r2SCAN meta-GGA gives orthorhombic K₂HgCl₄·H₂O [Pbam, #55] a heat of formation of -1.47 eV per atom.
r2SCAN meta-GGA predicts that cubic Rh₇IrAl₈ [Pm-3m, #221] has a heat of formation of -1.15 eV per atom.
r2SCAN meta-GGA gives tetragonal TaMo₃ [P4/nmm, #129] a heat of formation of -0.14 eV per atom.
r2SCAN meta-GGA predicts that tetragonal Y₂IrO₆ [P4₂/mnm, #136] has a heat of formation of -2.43 eV per atom.
r²SCAN+rVV10 gives triclinic Ti₂SiS₅ [P1, #1] a heat of formation of -1.29 eV per atom.
HSE06 hybrid DFT gives tetragonal CsAl₃GeSb₂ [P4₂/mmc, #131] a heat of formation of -0.26 eV per atom.
r²SCAN+U gives orthorhombic MnFeO₃ [Ibca, #73] a heat of formation of -1.84 eV per atom.
r2SCAN meta-GGA predicts that rhombohedral Na₄Mn₃PaSe₈ [R-3m, #166] has a heat of formation of -1.25 eV per atom.